formula; symmetry; system; theory; atomic volume [Å³ per atom]
Ti2CuAl2; I4mm, No. 107; (001) plane strained biaxially by +2%; EAM (force field); 16
Mo2PtNi; Pmm2; -; GGA-PBEsol; 14
HgZnSeTe; R3m; -; GGA-PBEsol; 28
K2NaLiZn2Te4; C222, No. 21; -; PET-OMat-S (machine-learned potential); 31